Simulation summary

rhombohedral BaCu2In in R-3m / r²SCAN / unit cell volume (hexagonal axes, Z = 3) 301.7 Å³
orthorhombic TlInBr2 in Pmma / optB86b-vdW / conventional cell volume (8 atoms) 260.8 Å³ / volume per atom 32.60 Å³
monoclinic AgCd2GaSe4 in Pm / PET-MAD-S 1.6 (machine-learned potential) / unit cell volume (Z = 1) 217.8 Å³
GeTiO3 in Amm2 / LDA / cell volume V (Z = 2) 115.9 Å³
hexagonal YMn6Si4Ge2 in P6/mmm / GGA-PBE / volume of the unit cell 179.0 Å³ / number of atoms in the cell 13 / volume per atom 13.77 Å³
rhombohedral HfZr2S3Se3 in R3 / MACE-MPA-0+D3(BJ) (machine-learned potential) / conventional cell volume (hexagonal axes) 625.0 Å³ / number of atoms in the cell 27
B2 CuZn / r²SCAN / unit cell volume (Z = 1) 24.86 Å³ / volume per atom 12.43 Å³
orthorhombic CaZn2Sn2 in Fmmm / r²SCAN / unit cell volume 465.6 Å³ / number of formula units Z 4
Ra2YbSbO6 in Fm-3m / r²SCAN / unit cell volume 608.0 Å³ / number of atoms in the cell 40
PdAl4F15 in P-1 / r²SCAN / volume of the unit cell (Z = 2) 439.6 Å³
trigonal BaTeWO6 in P3 / PET-OMAD-S+D3(BJ) (machine-learned potential) / conventional cell volume 140.1 Å³ / number of atoms in the cell 9
monoclinic Pb4S7 in C2 / optB86b-vdW / volume of the conventional unit cell 566.7 Å³ / number of atoms in the cell 22 / volume per atom 25.76 Å³
ZnScGaSe3Te in P1 / MACE-MPA-0+D3(BJ) (machine-learned potential) / unit cell volume 188.4 Å³ / number of atoms in the cell 7 / volume per atom 26.91 Å³
orthorhombic Fr2CuVS4 in Fddd / r2SCAN+rVV10 / volume of the unit cell (64 atoms) 1908 Å³
L10 PtNi in P4/mmm / SevenNet-l3i5 (machine-learned potential) / unit cell volume 26.80 Å³ / number of formula units Z 1
orthorhombic GdFeNi in Imma / r²SCAN / cell volume (Z = 4) 194.9 Å³ / volume per atom 16.24 Å³